First-principles data

Calculations on AlIn2Pd4Y (R-3m, No. 166) with r2SCAN yield an electric field gradient Vzz at Y of -2.83 ×10²¹ V/m², a ηQ(Y) of 0.00, an electric field gradient Vzz at In of 6.20 ×10²¹ V/m², a ηQ(In) of 0.00, a size of the In NMR quadrupolar coupling CQ of 116 MHz and a highest zero-field quadrupole resonance frequency of the In nuclei of 19.3 MHz.